DFT results

## Zr3Ir in Cmcm
DFT-r2SCAN results
per-atom electron population of the occupied Zr(4d) states: 3.1
occupied Zr 4d band centre relative to EF: -1.73 eV
per-atom electron population of the occupied Ir(5d) states: 7.9
occupied Ir 5d band centre relative to EF: -3.36 eV

## Na4Al3Si3O12Br in P-43n
DFT-r2SCAN results
per-atom electron population of the occupied Br(4p) states: 5.7
centroid of the occupied Br 4p PDOS (E_VBM = 0): -0.05 eV

## MgAg9Zn2 in P4/mmm
DFT-r2SCAN results
per-atom electron population of the occupied Ag(4d) states: 9.9
occupied Ag 4d band centre relative to EF: -5.06 eV
per-atom electron population of the occupied Zn(3d) states: 10
occupied Zn 3d band centre relative to EF: -7.70 eV

## Nb3MoCo2 in Fmm2
DFT-r2SCAN results
per-atom electron population of the occupied Nb(4d) states: 4.2
occupied Nb 4d band centre relative to EF: -2.32 eV
per-atom electron population of the occupied Mo(4d) states: 5.3
occupied Mo 4d band centre relative to EF: -2.28 eV
per-atom electron population of the occupied Co(3d) states: 7.8
occupied Co 3d band centre relative to EF: -2.25 eV

## Ti6CoNi in I4/mmm
DFT-r2SCAN results
per-atom electron population of the occupied Ti(3d) states: 3.0
occupied Ti 3d band centre relative to EF: -1.39 eV
per-atom electron population of the occupied Co(3d) states: 7.8
occupied Co 3d band centre relative to EF: -2.44 eV
per-atom electron population of the occupied Ni(3d) states: 8.8
occupied Ni 3d band centre relative to EF: -2.53 eV

## MgIrIn in P42/mmc
DFT-r2SCAN results
per-atom electron population of the occupied Ir(5d) states: 8.4
occupied Ir 5d band centre relative to EF: -2.54 eV
per-atom electron population of the occupied In(5s) states: 1.4
occupied In 5s band centre relative to EF: -6.09 eV
per-atom electron population of the occupied In(5p) states: 2.4
occupied In 5p band centre relative to EF: -3.13 eV

## CuAg14Zn in Amm2
DFT-r2SCAN results
per-atom electron population of the occupied Cu(3d) states: 9.8
occupied Cu 3d band centre relative to EF: -2.45 eV
per-atom electron population of the occupied Ag(4d) states: 9.9
occupied Ag 4d band centre relative to EF: -4.85 eV
per-atom electron population of the occupied Zn(3d) states: 10
occupied Zn 3d band centre relative to EF: -7.63 eV

## CrRh4Pt4 in I4/mmm
DFT-r2SCAN results
per-atom electron population of the occupied Cr(3d) states: 4.9
occupied Cr 3d band centre relative to EF: -2.47 eV
per-atom electron population of the occupied Rh(4d) states: 8.2
occupied Rh 4d band centre relative to EF: -3.00 eV
per-atom electron population of the occupied Pt(5d) states: 8.9
occupied Pt 5d band centre relative to EF: -3.79 eV